Calculated properties

Pb₂Ga₂Te₅ in P-3m1, No. 164 / r²SCAN+rVV10 / unit cell volume (9 atoms) 271.3 Å³
rock-salt niobium nitride / SevenNet-l3i5 (machine-learned potential) / conventional cell volume (Z = 4) 88.29 Å³
SmRu₂ in P6₃/mmc, No. 194 / DFT (PBE) / cell volume V (12 atoms) 220.6 Å³
Mg₁₆Te₈SeS₇ in I-4, No. 82 / HSEsol / volume of the conventional unit cell 1753 Å³ / number of formula units Z 2
EuHg₂Cd₂ in P4₂/mnm, No. 136 / PBE+U / conventional cell volume 546.4 Å³ / number of formula units Z 4
La₂SSeH₂ in P-3m1, No. 164 / PET-OMAD-S (machine-learned potential) / unit cell volume 109.4 Å³ / number of atoms in the cell 6
Nb₂OF₈ in P2/c, No. 13 / DFT (r2SCAN) / unit cell volume 700.0 Å³ / number of formula units Z 4
MgZn₂Te₃ in Cmc2₁, No. 36 / PET-OMat-S (machine-learned potential) / cell volume V 749.3 Å³ / number of atoms in the cell 24
CO2 in P6222 / r²SCAN+D3(BJ)-ATM / volume of the conventional unit cell (9 atoms) 71.99 Å³ / volume per atom 7.999 Å³
Bi₃AsTe₆ in R3m, No. 160 / r²SCAN+D4 / cell volume V (hexagonal axes, Z = 3) 1006 Å³
YScAgIn in F-43m, No. 216 / DFT (r2SCAN) / volume of the unit cell 374.0 Å³ / number of formula units Z 4 / volume per atom 23.37 Å³
Mg₄Se₂IBr₃ in Cm, No. 8 / r²SCAN+D3(BJ) / conventional cell volume 503.8 Å³ / number of atoms in the cell 20
Ru3Pt2NiAl2 in P4/mmm / DFT (PBEsol) / unit-cell volume 106.6 Å³ / number of atoms in the cell 8
zinc tin nitride in R3m, No. 160 / SevenNet-0 (machine-learned potential) / volume of the unit cell (hexagonal axes, 12 atoms) 168.7 Å³
CdHg5S5Se in P3m1 / PET-OMAD-S (machine-learned potential) / volume of the conventional unit cell 309.3 Å³ / number of formula units Z 1
LaYAl₂O₆ in P4/mmm, No. 123 / PET-OMat-S (machine-learned potential) / cell volume 106.5 Å³ / number of formula units Z 1 / volume per atom 10.65 Å³
BaPtH₄ in Immm, No. 71 / DFT (PBEsol) / unit cell volume (12 atoms) 163.0 Å³
CuCrTiS4 in Ima2 / MACE-MPA-0 (machine-learned potential) / unit cell volume 497.9 Å³ / number of atoms in the cell 28 / volume per atom 17.78 Å³
In₂Al₃Sb₅ in Imm2, No. 44 / PET-MAD-S 1.6 (machine-learned potential) / unit cell volume 631.3 Å³ / number of formula units Z 2 / volume per atom 31.56 Å³
Ti₄Nb₂Bi in C2, No. 5 / DFT (r2SCAN) / cell volume (Z = 4) 521.6 Å³
orthorhombic palladium monosilicide / PET-OMat-S (machine-learned potential) / unit cell volume (8 atoms) 120.4 Å³
Co₂Pt₄CuAl in Cm, No. 8 / DFT (PBEsol) / unit cell volume 214.8 Å³ / number of formula units Z 2
KSn₄P₃ in R-3m, No. 166 / r²SCAN+rVV10 / unit cell volume (hexagonal axes) 624.2 Å³ / number of formula units Z 3 / volume per atom 26.01 Å³
Pb2SeTe in R-3m / DFT (PBE) / unit cell volume (hexagonal axes) 395.7 Å³ / number of atoms in the cell 12